{"formula": "FeAl3Si2", "sg": "Pbcn", "case": "dilute S solute", "xc": "DFT-r2SCAN", "remark": "it replaces Si; with a chemical potential of 0.0 eV for the replaced atom", "dissolution energy from the elemental solute [eV]": 0.03}
{"formula": "orthorhombic molybdenum digermanide", "case": "dilute substitutional B on the Ge site", "xc": "DFT-r2SCAN", "remark": "with a chemical potential of -0.14 eV for the replaced atom", "dissolution energy from the elemental solute [eV]": 0.99}
{"formula": "eta2-AlCu", "sg": "C2/m, monoclinic", "case": "dilute limit of Co doping", "xc": "DFT-r2SCAN", "remark": "it replaces Cu; with a chemical potential of -0.32 eV for the replaced atom", "dissolution energy from the elemental solute [eV]": -0.80}
{"formula": "hexagonal Sb2Te", "sg": "P-3m1", "case": "dilute Sn solute", "xc": "r²SCAN+rVV10", "remark": "it replaces Sb; with a chemical potential of 0.0 eV for the replaced atom", "dissolution energy from the elemental solute [eV]": -0.55}
{"formula": "CoIn3Y8", "sg": "P63mc, hexagonal", "case": "dilute limit of Hf doping", "xc": "DFT-r2SCAN", "remark": "it replaces Y; with a chemical potential of -0.16 eV for the replaced atom", "dissolution energy from the elemental solute [eV]": 0.65}
{"formula": "L10 CoPt", "case": "dilute limit of Ti doping", "xc": "DFT-r2SCAN", "remark": "it replaces Co; with a chemical potential of -0.1 eV for the replaced atom", "dissolution energy from the elemental solute [eV]": -2.61}
{"formula": "Al (aluminum)", "case": "dilute limit of La doping", "xc": "DFT-r2SCAN", "remark": "it replaces Al", "dissolution energy from the elemental solute [eV]": 0.71, "ΔH_soln (at solute saturation) [eV]": 2.64, "ΔV [Å³ per solute atom]": 26.7, "strongest impurity–vacancy binding energy (vacancy on a neighbouring site) [eV]": 0.62}
{"formula": "W (tungsten)", "case": "dilute limit of S doping", "xc": "DFT-r2SCAN", "remark": "it replaces W", "dissolution energy from the elemental solute [eV]": 2.74, "ΔH_soln (at solute saturation) [eV]": 4.10}
{"formula": "Mn (manganese)", "sg": "I-43m, cubic", "case": "dilute limit of Sn doping", "xc": "DFT-r2SCAN", "remark": "it replaces Mn", "dissolution energy from the elemental solute [eV]": -0.23, "ΔV [Å³ per solute atom]": 3.2}
{"formula": "WC-type niobium nitride", "sg": "P-6m2, hexagonal", "case": "dilute substitutional Zr on the Nb site", "xc": "DFT-r2SCAN", "remark": "with a chemical potential of -1.63 eV for the replaced atom", "dissolution energy from the elemental solute [eV]": -1.88}
{"formula": "In2PdYb", "sg": "Cmcm, orthorhombic", "case": "dilute limit of Sn doping", "xc": "DFT-r2SCAN", "remark": "it replaces In; with a chemical potential of -0.42 eV for the replaced atom", "dissolution energy from the elemental solute [eV]": -0.42}
{"formula": "2H AlCu3 martensite", "case": "dilute limit of Nb doping", "xc": "DFT-r2SCAN", "remark": "it replaces Al; with a chemical potential of -0.69 eV for the replaced atom", "dissolution energy from the elemental solute [eV]": 0.86}
{"formula": "BaIn4", "sg": "I4/mmm, tetragonal", "case": "dilute limit of Y doping", "xc": "DFT-r2SCAN", "remark": "it replaces Ba; with a chemical potential of -2.51 eV for the replaced atom", "dissolution energy from the elemental solute [eV]": -0.59}
{"formula": "Mn2TiV", "sg": "P4/mmm, tetragonal", "case": "dilute limit of Si doping", "xc": "DFT-r2SCAN", "remark": "it replaces V; with a chemical potential of -0.41 eV for the replaced atom", "dissolution energy from the elemental solute [eV]": -1.12}
{"formula": "MoN (molybdenum mononitride)", "sg": "P63/mmc, hexagonal", "case": "dilute limit of S doping", "xc": "DFT-r2SCAN", "remark": "it replaces N; with a chemical potential of -1.09 eV for the replaced atom", "dissolution energy from the elemental solute [eV]": 1.03}
{"formula": "AlHf2Si2", "sg": "Immm, orthorhombic", "case": "dilute limit of Co doping", "xc": "DFT-r2SCAN", "remark": "it replaces Al; with a chemical potential of -0.01 eV for the replaced atom", "dissolution energy from the elemental solute [eV]": -1.29}
{"formula": "Pt2Si (diplatinum silicide)", "sg": "I4/mmm, tetragonal", "case": "dilute limit of Fe doping", "xc": "DFT-r2SCAN", "remark": "it replaces Si; with a chemical potential of -1.88 eV for the replaced atom", "dissolution energy from the elemental solute [eV]": -0.08}